Simulation summary

ordered InP0.4As0.6 (space group I-4m2) by r²SCAN => formation energy from the elements -0.38 eV/atom
C3H9ISn (space group P2_1/m) by PET-OMAD-S+D3(BJ) (machine-learned potential) => formation energy from the elements -0.19 eV/atom
BiAlSeCl4 (space group I-4) by r2SCAN+rVV10 => formation energy from the elements -1.41 eV/atom
K3DyAs2S8 (space group C2/c) by r2SCAN+rVV10 => formation energy from the elements -1.08 eV/atom
MgCd2HgTe4 (space group Pm) by PBEsol+SOC (remark: doubtful: it includes the strain energy of another functional's geometry) => formation energy from the elements -0.42 eV/atom
CuSnBi (space group F-43m) by GAM => formation energy from the elements 0.14 eV/atom
half-Heusler ScRhTe by HSE06 (remark: doubtful: it includes the strain energy of another functional's geometry) => formation energy from the elements -1.37 eV/atom
ScMgPd2Al2 (space group P-3m1) by r²SCAN => formation energy from the elements -0.72 eV/atom
Cs5P5Se12 (space group P-4) by PBE => formation energy from the elements -0.63 eV/atom
Cd2Pt3Si (space group R-3m) by PBEsol => formation energy from the elements -0.49 eV/atom
Ti2V3Cu (space group R-3m) by HSE06 => formation energy from the elements 0.06 eV/atom
Ti3W2Ru (space group P4/mmm) by PBEsol => formation energy from the elements -0.22 eV/atom
SrLaAgSn (space group F-43m) by r²SCAN => formation energy from the elements -0.59 eV/atom
YRh2IrC (space group P4/mmm) by r²SCAN => formation energy from the elements -0.48 eV/atom
Ta5Ge (space group Cm) by r²SCAN => formation energy from the elements -0.12 eV/atom
Mo3FeB3 (space group Cmcm) by r²SCAN => formation energy from the elements -0.44 eV/atom